- EuInAlGe2 [P3m1]: DFT (r2SCAN) lowest optical phonon at the zone centre (negative if imaginary) 67.83 cm⁻¹
- CaZnOS [P63mc], V on Zn's site: r2SCAN with HSE06 band edges (remark: further charges may be stable) zero phonon line (hole capture at charge 0) 2.64 eV
- (230)-oriented Ba$_2$SrSb$_2$ surface [No. 14]: r2SCAN+rVV10 (remark: may be polar) surface energy 0.63 J/m2
- SrCu$_2$O$_3$ [No. 65], $\mathrm{P_{O}}$ (6-fold site), 1 of 18 replaced: DFT (r2SCAN) substitution energy 5.32 eV
- ZrCoPt$_2$, thin film exposing the (100) face, thickness ≈ 8 Å, indexed as {110} in the underlying tetragonal cell, Ir substituted for the outermost Co: BEEF-vdW net magnetic moment 0.17 μB/atom
- PuScB$_4$ [No. 191]: DFT (r2SCAN) bulk modulus 168 GPa
- Cs$_2$PdSb$_2$ [No. 63]: r2SCAN + spin-orbit coupling (remark: The undoped crystal's own electrons and holes change the coefficient by 10 μV/K or more up to 10¹⁹ per cm³ at 900 K, and the second set's often at heavier doping and lower temperature too. Those values, of which some even have their sign reversed, hang on the gap, and on giving electrons and holes the same relaxation time. HSE06 gives these bands a gap of 1.23 eV) undoped carriers of each sign (600 K) 4e+16 per cm³, undoped carriers of each sign (900 K) 1.7e+18 per cm³
- crystalline Au/a-Al$_2$O$_3$ interface, with 4.5 interfacial O atoms per nm²: r2SCAN with HSE06 band edges (remark: a learned potential made the glass; doubtful) hole barrier 1.655 eV